Calculated properties

We ran r2SCAN+rVV10 on C<sub>20</sub>H<sub>14</sub>F<sub>2</sub>O<sub>3</sub> [P-1, No. 2] and found that its C 2p orbital occupancy per atom is 2.7, its VBM-referenced center of mass of the occupied C 2p partial DOS is -5.05 eV, its H 1s orbital occupancy per atom is 0.7, its VBM-referenced center of mass of the occupied H 1s partial DOS is -5.79 eV, its O 2p orbital occupancy per atom is 4.4 and its VBM-referenced center of mass of the occupied O 2p partial DOS is -4.46 eV.
When Na<sub>2</sub>Cu<sub>2</sub>(P<sub>2</sub>O<sub>7</sub>)F<sub>2</sub> [C2/c, No. 15] is calculated with r2SCAN+U, the Cu 3d orbital occupancy per atom is 9.1, the VBM-referenced center of mass of the occupied Cu 3d partial DOS is -3.02 eV, the P 3p orbital occupancy per atom is 1.1, the VBM-referenced center of mass of the occupied P 3p partial DOS is -5.52 eV, the O 2p orbital occupancy per atom is 5.1 and the VBM-referenced center of mass of the occupied O 2p partial DOS is -3.22 eV.
We ran DFT (r2SCAN) on Ba<sub>2</sub>PdCu<sub>3</sub>Sn<sub>4</sub> [P-4m2, No. 115] and found that its Sn 5s orbital occupancy per atom is 1.6, its occupied Sn 5s band center relative to the Fermi level is -7.22 eV, its Sn 5p orbital occupancy per atom is 3.2 and its occupied Sn 5p band center relative to the Fermi level is -2.43 eV.
When Ba12Pd6Ag [Im-3] is calculated with DFT (r2SCAN), the Ba 5p orbital occupancy per atom is 6.0, the occupied Ba 5p band center relative to the Fermi level is -14.31 eV, the Pd 4d orbital occupancy per atom is 9.7, the occupied Pd 4d band center relative to the Fermi level is -2.74 eV, the Ag 4d orbital occupancy per atom is 10 and the occupied Ag 4d band center relative to the Fermi level is -4.24 eV.
When C<sub>8</sub>H<sub>15</sub>NO<sub>6</sub> [P2<sub>1</sub>, No. 4] is calculated with r2SCAN+rVV10, the C 2p orbital occupancy per atom is 2.5, the VBM-referenced center of mass of the occupied C 2p partial DOS is -5.54 eV, the H 1s orbital occupancy per atom is 0.6, the VBM-referenced center of mass of the occupied H 1s partial DOS is -5.51 eV, the O 2p orbital occupancy per atom is 4.6 and the VBM-referenced center of mass of the occupied O 2p partial DOS is -3.59 eV.
When MnPd<sub>2</sub>Cu [Fm-3m, No. 225] is calculated with DFT (r2SCAN), the Mn 3d orbital occupancy per atom is 5.4, the occupied Mn 3d band center relative to the Fermi level is -3.09 eV, the Pd 4d orbital occupancy per atom is 9.5, the occupied Pd 4d band center relative to the Fermi level is -3.14 eV, the Cu 3d orbital occupancy per atom is 9.8 and the occupied Cu 3d band center relative to the Fermi level is -2.24 eV.
We ran DFT (r2SCAN) on TiBi2 [Fddd] and found that its Ti 3d orbital occupancy per atom is 3.0, its occupied Ti 3d band center relative to the Fermi level is -1.60 eV, its Bi 6s orbital occupancy per atom is 1.8, its occupied Bi 6s band center relative to the Fermi level is -11.27 eV, its Bi 6p orbital occupancy per atom is 3.3 and its occupied Bi 6p band center relative to the Fermi level is -3.16 eV.
We ran DFT (r2SCAN) on Ce<sub>2</sub>EuS<sub>2</sub>F<sub>4</sub> [I4/mmm, No. 139] and found that its Eu 4f orbital occupancy per atom is 6.8, its occupied Eu 4f band center relative to the Fermi level is -0.36 eV, its S 3p orbital occupancy per atom is 4.6, its occupied S 3p band center relative to the Fermi level is -3.78 eV, its F 2p orbital occupancy per atom is 5.5 and its occupied F 2p band center relative to the Fermi level is -7.42 eV.
We ran DFT (r2SCAN) on HfMn<sub>2</sub>Pd<sub>8</sub> [C2/m, No. 12] and found that its Hf 5d orbital occupancy per atom is 2.7, its occupied Hf 5d band center relative to the Fermi level is -3.35 eV, its Mn 3d orbital occupancy per atom is 5.4, its occupied Mn 3d band center relative to the Fermi level is -3.32 eV, its Pd 4d orbital occupancy per atom is 9.4 and its occupied Pd 4d band center relative to the Fermi level is -3.00 eV.
When Na<sub>3</sub>PaNp<sub>2</sub>S<sub>6</sub> [C2/m, No. 12] is calculated with DFT (r2SCAN), the Pa 6d orbital occupancy per atom is 2.4, the Pa 5f orbital occupancy per atom is 1.9, the occupied Pa 5f band center relative to the Fermi level is -1.44 eV, the Np 6d orbital occupancy per atom is 2.0, the Np 5f orbital occupancy per atom is 4.2 and the occupied Np 5f band center relative to the Fermi level is -1.37 eV.
We ran DFT (r2SCAN) on LaHfCuAs<sub>3</sub> [P2<sub>1</sub>/m, No. 11] and found that its As 4s orbital occupancy per atom is 1.6, its occupied As 4s band center relative to the Fermi level is -10.52 eV, its As 4p orbital occupancy per atom is 3.8 and its occupied As 4p band center relative to the Fermi level is -2.44 eV.
When C<sub>15</sub>H<sub>26</sub>Br<sub>2</sub>N<sub>2</sub>Zn [P1, No. 1] is calculated with r2SCAN+rVV10, the N 2p orbital occupancy per atom is 3.5, the VBM-referenced center of mass of the occupied N 2p partial DOS is -4.70 eV, the H 1s orbital occupancy per atom is 0.7, the VBM-referenced center of mass of the occupied H 1s partial DOS is -4.81 eV, the Zn 3d orbital occupancy per atom is 10 and the VBM-referenced center of mass of the occupied Zn 3d partial DOS is -5.16 eV.
We ran r2SCAN+rVV10 on K2RbSeF [#123] and found that its Rb 4p orbital occupancy per atom is 6.0, its VBM-referenced center of mass of the occupied Rb 4p partial DOS is -10.75 eV, its K 3p orbital occupancy per atom is 6.0, its VBM-referenced center of mass of the occupied K 3p partial DOS is -13.85 eV, its Se 4p orbital occupancy per atom is 5.4 and its VBM-referenced center of mass of the occupied Se 4p partial DOS is -0.50 eV.
We ran DFT (r2SCAN) on KZnGaF<sub>6</sub> [Imma, No. 74] and found that its Ga 4p orbital occupancy per atom is 0.5, its VBM-referenced center of mass of the occupied Ga 4p partial DOS is -4.53 eV, its F 2p orbital occupancy per atom is 5.7 and its VBM-referenced center of mass of the occupied F 2p partial DOS is -3.01 eV.
When Sc<sub>4</sub>Pd<sub>2</sub>Ga [R-3m, No. 166] is calculated with DFT (r2SCAN), the Ga 4p orbital occupancy per atom is 2.8 and the occupied Ga 4p band center relative to the Fermi level is -2.42 eV.
We ran r2SCAN+rVV10 on Cs<sub>3</sub>NaZn<sub>2</sub>Cl<sub>8</sub> [P-3m1, No. 164] and found that its Cs 5p orbital occupancy per atom is 6.0, its VBM-referenced center of mass of the occupied Cs 5p partial DOS is -5.92 eV, its Zn 3d orbital occupancy per atom is 10, its VBM-referenced center of mass of the occupied Zn 3d partial DOS is -4.68 eV, its Cl 3p orbital occupancy per atom is 5.7 and its VBM-referenced center of mass of the occupied Cl 3p partial DOS is -1.06 eV.
We ran r2SCAN+U+rVV10 on NiTeO4 [P2/m] and found that its O 2p orbital occupancy per atom is 5.0 and its VBM-referenced center of mass of the occupied O 2p partial DOS is -3.44 eV.
When TaCoAu<sub>2</sub> [P4mm, No. 99] is calculated with DFT (r2SCAN), the Ta 5d orbital occupancy per atom is 4.1, the occupied Ta 5d band center relative to the Fermi level is -2.97 eV, the Co 3d orbital occupancy per atom is 7.7, the occupied Co 3d band center relative to the Fermi level is -2.81 eV, the Au 5d orbital occupancy per atom is 9.6 and the occupied Au 5d band center relative to the Fermi level is -5.13 eV.
We ran DFT (r2SCAN) on Ca<sub>13</sub>Pt<sub>2</sub> [P-1, No. 2] and found that its Pt 5d orbital occupancy per atom is 9.6 and its occupied Pt 5d band center relative to the Fermi level is -3.39 eV.
When Zr6FeAl2H10 [P-62c] is calculated with DFT (r2SCAN), the H 1s orbital occupancy per atom is 1.1 and the occupied H 1s band center relative to the Fermi level is -6.42 eV.
When BaAuSb [P63/mmc] is calculated with r2SCAN+rVV10, the Sb 5p orbital occupancy per atom is 4.4 and the occupied Sb 5p band center relative to the Fermi level is -2.78 eV.
When CuC4NH3I [P-1] is calculated with r2SCAN+rVV10, the Cu 3d orbital occupancy per atom is 9.8, the VBM-referenced center of mass of the occupied Cu 3d partial DOS is -1.29 eV, the C 2p orbital occupancy per atom is 2.4, the VBM-referenced center of mass of the occupied C 2p partial DOS is -6.27 eV, the N 2p orbital occupancy per atom is 3.3 and the VBM-referenced center of mass of the occupied N 2p partial DOS is -5.87 eV.
We ran r2SCAN+rVV10 on C<sub>26</sub>H<sub>36</sub>Br<sub>2</sub>N<sub>4</sub>O<sub>6</sub> [P-1, No. 2] and found that its N 2p orbital occupancy per atom is 3.7, its VBM-referenced center of mass of the occupied N 2p partial DOS is -4.88 eV, its Br 4p orbital occupancy per atom is 5.0 and its VBM-referenced center of mass of the occupied Br 4p partial DOS is -2.41 eV.
We ran r2SCAN+U on CoB2S4O16 [P21/c] and found that its O 2p orbital occupancy per atom is 4.8 and its VBM-referenced center of mass of the occupied O 2p partial DOS is -3.66 eV.